Calculated properties

## TlFe2PdBr8 (space group Cm, No. 8)
r²SCAN+U+rVV10 results
thallium electric field gradient (Vzz): -10.5 ×10²¹ V/m²
EFG asymmetry parameter η at the Tl site: 0.06

## AuIn3Sb2Te2 (space group P-4m2, No. 115)
optB86b-vdW results
cell volume per atom: 34.6 Å^3/atom

## C40H28CuN2O6 (space group P-1)
r²SCAN+rVV10 results
distance between the nearest hydrogen and carbon atoms: 1.08 Å
distance between the nearest carbon and oxygen atoms: 1.27 Å
distance between the nearest nitrogen and carbon atoms: 1.34 Å
closest C–C contact distance: 1.38 Å
distance between the nearest copper and oxygen atoms: 1.95 Å

## Cs2Cu2Sb2Se5 (space group P-1, No. 2), antimony-121 Mössbauer spectra
r²SCAN+rVV10 results
average Mössbauer isomer shift (IS) referenced to InSb: -3.72 mm/s

## Sc3RuC4(1 1 2) surface (space group Immm, No. 71)
r²SCAN results
E_vac − EF: 3.49 eV

## Ni2BiS (space group Pmma)
r²SCAN+rVV10 results
ΔEf: -0.25 eV atom⁻¹

## La3Pd8Au (space group R3m, No. 160)
r²SCAN results
elastic stiffness constant C11: 162 GPa
elastic stiffness constant C12: 94.5 GPa
elastic stiffness constant C13: 73.8 GPa
elastic stiffness constant C33: 174 GPa
elastic stiffness constant C44: 25.6 GPa
elastic stiffness constant C14: -5.6 GPa

## La3GaO (space group Pm-3m, No. 221)
PBEsol results
resistivity ρ at 300 K: 24.4 μΩ-cm

## Pb2SnS2Se (space group Pm, No. 6), P dopant on a S site (site 4 of 4), 1 of 8 replaced
r²SCAN+SOC results
energy of substitution: 1.54 eV

## GaAl5Sb6 (space group Pmm2, No. 25), Si dopant on an Al site (site 2 of 3), 1 of 10 replaced
PBEsol results
589 nm reflectivity: 41.86 %
real part of the complex refractive index at 589 nm: 4.450
k (589 nm): 0.955
real part of the complex refractive index at 193 nm: 0.737
k (193 nm): 2.140

## Ca3Pd2As4 (space group C2/m, No. 12)
r²SCAN results
a-axis lattice constant: 10.94 Å
unit-cell parameter b: 4.388 Å
c: 8.259 Å
theoretical density: 5.404 g/cm^3
⟨dNN⟩: 2.647 Å
angle between the a and c axes of the conventional cell: 101.1 degrees

## NaAg2InCl6 (space group R3, No. 146)
MACE-MPA-0 (machine-learned potential) results
lowest zone-centre optic mode frequency (negative when imaginary): 29.44 cm^-1